{"compound": "Sc5SiSe5", "space_group": "C2/m, No. 12", "method": "r²SCAN", "field gradient Vzz (Si) [×10²¹ V/m²]": 0.87, "field gradient's asymmetry (Si)": 0.25}
{"compound": "Y2IrP (yttrium iridium phosphide)", "space_group": "Amm2, No. 38", "method": "r²SCAN", "field gradient Vzz (P) [×10²¹ V/m²]": -3.80, "field gradient's asymmetry (P)": 0.43}
{"compound": "Cu2MgSbSe4", "space_group": "I-42m", "method": "r2SCAN+rVV10", "field gradient Vzz (Se) [×10²¹ V/m²]": 24.9, "field gradient's asymmetry (Se)": 0.18}
{"compound": "Gd2RuO6 (gadolinium ruthenium oxide)", "space_group": "C2/c, No. 15", "method": "r²SCAN", "field gradient Vzz (Ru) [×10²¹ V/m²]": -18.2, "field gradient's asymmetry (Ru)": 0.83, "quadrupole coupling size (Ru) [MHz]": 202, "highest NQR line (Ru) [MHz]": 54.9}
{"compound": "intermetallic Y7In", "space_group": "Fm-3m, No. 225", "method": "r²SCAN", "field gradient Vzz (In) [×10²¹ V/m²]": 0.00}
{"compound": "Li4HfRuO6 (lithium hafnium ruthenium oxide)", "space_group": "C2, No. 5", "method": "r²SCAN", "field gradient Vzz (Hf) [×10²¹ V/m²]": 5.48, "field gradient's asymmetry (Hf)": 0.61, "quadrupole coupling size (Hf) [MHz]": 447, "highest NQR line (Hf) [MHz]": 91.9, "field gradient Vzz (Ru) [×10²¹ V/m²]": 20.8, "field gradient's asymmetry (Ru)": 0.16}
{"compound": "MnMoSe4 (manganese molybdenum selenide)", "space_group": "Cm, No. 8", "method": "r2SCAN+rVV10", "field gradient Vzz (Mn) [×10²¹ V/m²]": -2.08, "field gradient's asymmetry (Mn)": 0.57, "quadrupole coupling size (Mn) [MHz]": 16.6, "highest NQR line (Mn) [MHz]": 4.71, "field gradient Vzz (Mo) [×10²¹ V/m²]": -7.07, "field gradient's asymmetry (Mo)": 0.90}
{"compound": "Co3NiP2 (cobalt nickel phosphide)", "space_group": "Pmc21, No. 26", "method": "r²SCAN", "field gradient Vzz (Ni) [×10²¹ V/m²]": -3.33, "field gradient's asymmetry (Ni)": 0.54, "quadrupole coupling size (Ni) [MHz]": 13.0, "highest NQR line (Ni) [MHz]": 6.83}